DFT results

1. Li$_{11}$Ti$_{24}$N$_{36}$ (Pmmm): DFT-PBEsol volume 9.2 Å3/atom
2. Ba$_{2}$NiPdO$_{6}$ (P$\bar{3}$m1): DFT-PBEsol average electron effective mass 2.53 m_e
3. BaPtSbO$_{6}$ (P312): DFT-r2SCAN magnon bandwidth W 40 meV
4. MgHgSe$_{2}$ (P3m1), H interstitial (H$_\text{i}$), growth conditions giving the lowest defect formation energy: r2SCAN+rVV10 with HSE06 band edges defect formation energy with E$_{F}$ halfway between the VBM and CBM 1.15 eV